r2SCAN meta-GGA predicts that a random substitutional alloy of Sc2Ge1.3Si0.7O7 (C2/m) has an enthalpy of formation of -3.00 eV per atom.
r2SCAN meta-GGA predicts that K2BaBe2H8 (R-3m) has an effective mass of electrons in the (001) plane of 0.84 m0 and an effective electron mass in the c direction of 0.44 m0.
r2SCAN meta-GGA predicts that LaY3S6 (P21/m) has a stiffness coefficient c44 of 37.8 GPa, a stiffness coefficient c55 of 34.9 GPa, a stiffness coefficient c66 of 25.9 GPa, a stiffness coefficient c15 of 0.0 GPa, a stiffness coefficient c25 of -1.0 GPa and a stiffness coefficient c35 of -9.9 GPa.
r2SCAN meta-GGA predicts that columbite CaNb2O6 has a maximum phonon wavenumber of 907 cm⁻¹, an average phonon frequency of 371 cm⁻¹, a Θ_D from the first moment of the phonon DOS of 713 K, a width of the widest forbidden frequency range between phonon bands of 0 cm⁻¹, a zero-point vibrational energy (ZPVE) of 69.1 meV atom⁻¹ and a specific heat c_v at 298 K of 0.526 J g⁻¹ K⁻¹.
r2SCAN meta-GGA gives CaLa2S4 (I-42d) (remark: signs depend on the cell's orientation) a piezoelectric strain constant d14 of -11.3 pC/N and a piezoelectric strain constant d36 of -15.0 pC/N.
HSE06 + SOC predicts that mobile holes (h⁺) in Sr2AgAuO4 (C2/m) has a peak τ-scaled power factor σS²/τ at 300 K of 29 ×10¹⁰ W/(m K² s), a peak τ-scaled power factor σS²/τ at 600 K of 64 ×10¹⁰ W/(m K² s) and a peak τ-scaled power factor σS²/τ at 900 K of 87 ×10¹⁰ W/(m K² s).
r²SCAN+rVV10 gives LiBa2GeH (P21/m) a principal component of the electric field gradient at the lithium site of 0.098 ×10²¹ V/m², a lithium electric field gradient (EFG) asymmetry parameter of 0.70, a magnitude of the Li quadrupole coupling constant of 0.095 MHz, a highest NQR transition frequency for Li of 0.051 MHz, a principal component of the electric field gradient at the germanium site of 1.36 ×10²¹ V/m² and a germanium electric field gradient (EFG) asymmetry parameter of 0.19.
r²SCAN + SOC gives CoNi9Pt2 (P4/mmm) a spin magnetisation of 0.82 T.
HSE06 hybrid DFT predicts that P substituting for S (site 1 of 3) in BeLa3AlS7 (P63) (1 in 28) (remark: doubtful: it includes the strain energy of another functional's geometry) has a substitution energy E_sub of 3.42 eV.
r²SCAN shifted to the HSE06 gap gives NaCuHfS3 (P21/m) a n(0) of 2.54, a high-frequency relative permittivity of 6.45, a refractive index n (λ = 589 nm) of 2.78, a birefringence in the long-wavelength limit of 0.294, a double refraction for 589 nm light of 0.425 and a direct absorption onset at α = 1 μm⁻¹ of 2.25 eV.
r²SCAN+rVV10 gives amorphous Si61Y39 oxynitride with 57% N (remark: a learned potential made the glass) a dens. of 3.96 g/cm^3.
r2SCAN meta-GGA predicts that Au3Ag4Cu2In3 (P3m1) has an enthalpy of formation of 0.05 eV per atom.